Simulation summary

1. LiZn₂AlTe₄ [Pnma], substitutional antimony impurity at the tellurium site: r2SCAN+rVV10, against HSE06's band edges donor ionization energy ΔE_D from the conduction band edge 2.31 eV, energy of the defect's acceptor level (E_VBM = 0) 1.05 eV, energy separation between the deepest defect level and the nearest band edge 1.05 eV